Compound	Space group	Method	Remark	Result
Al1 Ga1 Mn2	Pmmm	r²SCAN	other calculations of this phase find no net moment	total magnetic moment per formula unit 5.37 μB
Fe1 O4 V2	Fd-3m	r²SCAN	in its own antiferromagnetic order	magnetic moment 0.00 μB/formula unit